DFT results

We ran PBEsol on Ta2Se5 (No. 12) and found that its volume of the unit cell (14 atoms) is 467.5 Å³ and its volume per atom is 33.40 Å³.
When YCo3Al2 (No. 191) is calculated with r²SCAN, the cell volume V (Z = 3) is 267.8 Å³ and the volume per atom is 14.88 Å³.
We ran r²SCAN on CsIF4 (No. 140) and found that its unit cell volume (24 atoms) is 574.6 Å³.
We ran SevenNet-0 (machine-learned potential) on Mg2Hf2Sc (I4/mmm) and found that its conventional cell volume is 226.9 Å³, its number of formula units Z is 2 and its volume per atom is 22.69 Å³.
We ran r²SCAN on Mn3Co4Ge (No. 139) and found that its conventional cell volume (16 atoms) is 183.8 Å³.
We ran PBE+U on Ba2Mn2VF12 (No. 2) and found that its unit cell volume (Z = 1) is 258.4 Å³.
When LuIn3 (No. 221) is calculated with PBEsol, the unit cell volume (Z = 1) is 91.76 Å³.
We ran r²SCAN on CaMnGe (No. 189) and found that its cell volume V (Z = 3) is 189.1 Å³ and its volume per atom is 21.01 Å³.
When Ge5Si2C (No. 156) is calculated with LDA, the unit-cell volume (Z = 1) is 151.0 Å³ and the volume per atom is 18.87 Å³.
We ran PET-OMAD-S (machine-learned potential) on 15R-silicon carbide (No. 160) and found that its volume of the conventional unit cell (hexagonal axes) is 310.5 Å³, its number of atoms in the cell is 30 and its volume per atom is 10.35 Å³.
We ran r²SCAN+D4 on Au3AsSe (No. 160) and found that its volume of the conventional unit cell (hexagonal axes) is 335.9 Å³ and its number of atoms in the cell is 15.
When Ho3Mg3PtIn2 (P-62m) is calculated with r²SCAN, the volume of the unit cell (9 atoms) is 212.6 Å³.
We ran r²SCAN+rVV10 on In2SnTe (I-42d) and found that its volume of the conventional unit cell is 573.9 Å³ and its number of atoms in the cell is 16.
We ran PET-MAD-S 1.6 (machine-learned potential) on Mg3Cd2ZnS6 (No. 115) and found that its unit cell volume (Z = 1) is 275.6 Å³.
We ran rev-vdW-DF2 on ZnSnS2 (Imma) and found that its volume of the unit cell is 386.6 Å³, its number of formula units Z is 4 and its volume per atom is 24.16 Å³.
We ran PBEsol on RhCu4Al5 (No. 12) and found that its cell volume (Z = 2) is 276.6 Å³.
When Ca2Pd7InP3 (No. 119) is calculated with r²SCAN, the cell volume is 446.7 Å³, the number of atoms in the cell is 26 and the volume per atom is 17.18 Å³.
When ScNbGe (No. 129) is calculated with PET-OMAD-S (machine-learned potential), the unit-cell volume is 111.2 Å³ and the number of formula units Z is 2.
When zirconium monosilicide (ZrSi) (No. 65) is calculated with PET-OMAD-S (machine-learned potential) (remark: doubtful: it relaxed to a cell whose proportions differ from the given one's by over 8%), the volume of the conventional unit cell (4 atoms) is 69.80 Å³.
When Na5RhSb2 (No. 72) is calculated with r²SCAN, the unit cell volume is 762.6 Å³ and the number of atoms in the cell is 32.
We ran r²SCAN on KBaPb2Hf2TiTaS12 (No. 2) and found that its volume of the unit cell (40 atoms) is 929.6 Å³ and its volume per atom is 23.24 Å³.
We ran PET-MAD-S 1.6 (machine-learned potential) on CsLi2Bi (No. 59) and found that its unit cell volume (Z = 2) is 270.8 Å³ and its volume per atom is 33.85 Å³.
We ran r²SCAN on Li2Mg3Ni (No. 164) and found that its unit cell volume (Z = 1) is 101.3 Å³ and its volume per atom is 16.88 Å³.
We ran HSE06 on RbZnAuTe2 (No. 57) and found that its unit cell volume is 694.2 Å³ and its number of atoms in the cell is 20.